Calculated properties

With MS0, we obtain for tetragonal bismuth tantalate [I41/amd, no. 141] a formation energy from the elements of -2.2 eV atom⁻¹. With r2SCAN+U, we obtain for orthorhombic AgFe(SeO3)2 [Pna21, no. 33] a formation energy from the elements of -1.0 eV atom⁻¹.